Simulation summary

revTPSS run on Cd5 Mg2 S5 Se2 (Cm) (remark: doubtful: it includes the strain energy of another functional's geometry) finished: E_form = -0.81 eV/atom